Crystal	Symmetry	Case	Method	Result
MoTeO6	R-3	fluorine incorporated on the oxygen sublattice	r²SCAN with HSE06 band edges	(-1/+1) transition level above the valence band 2.71 eV; (-1/+1) transition level below the conduction band 0.17 eV
YCuS2	Pnma	Y 3d5/2 core level	HSE06	binding energy E_B (E_VBM = 0) 155.38 eV